Computed values

## tetragonal Ag3 Li1 Pd2 Y6 [I4mm]
PBEsol results
cell volume: 536.2 Å³
number of formula units Z: 2

## TaPd5Ag2 [Fmmm]
MACE-MPA-0 (machine-learned potential) results
cell volume (Z = 4): 514.8 Å³
volume per atom: 16.09 Å³

## orthorhombic Co1 I1 Te1 [Pmmn]
LDA results
cell volume (6 atoms): 150.2 Å³

## tetragonal Mg4 Ni1 Rh1 [I422]
LDA results
cell volume (12 atoms): 203.2 Å³